Calculated properties

We ran r²SCAN + SOC on CuPSe₄ (space group C2/c) (remark: The undoped crystal's own electrons and holes change the coefficient by 10 μV/K or more up to 10¹⁸ per cm³ at 600 K and up to 10²⁰ at 900 K, and the second set's often at heavier doping and lower temperature too. Those values, of which some even have their sign reversed, hang on the gap, and on giving electrons and holes the same relaxation time. r2SCAN usually makes a gap too narrow. HSE06 gives these bands a gap of 1.24 eV) and found that its intrinsic electron or hole concentration at 600 K is 4.3e+17 cm⁻³ and its intrinsic electron or hole concentration at 900 K is 8.9e+18 cm⁻³. We ran HSE06 + SOC on parkerite-type Pd₃Bi₂Se₂ and found that its intrinsic electron or hole concentration at room temperature is 1.4e+21 cm⁻³, its intrinsic electron or hole concentration at 600 K is 1.5e+21 cm⁻³ and its intrinsic electron or hole concentration at 900 K is 1.5e+21 cm⁻³. When Sr3GeN3 (space group R-3) is calculated with r²SCAN + SOC (remark: The undoped crystal's own electrons and holes change the coefficient by 10 μV/K or more up to 10¹⁹ per cm³ at 600 K and up to 10²⁰ at 900 K, and the second set's often at heavier doping and lower temperature too. Those values, of which some even have their sign reversed, hang on the gap, and on giving electrons and holes the same relaxation time. r2SCAN usually makes a gap too narrow. HSE06 gives these bands a gap of 0.79 eV), the intrinsic electron or hole concentration at room temperature is 1.3e+16 cm⁻³, the intrinsic electron or hole concentration at 600 K is 2.3e+18 cm⁻³ and the intrinsic electron or hole concentration at 900 K is 1.7e+19 cm⁻³. When TlC₃H₂Se (space group P1̄) is calculated with HSE06 + SOC, the intrinsic electron or hole concentration at 900 K is 2e+15 cm⁻³.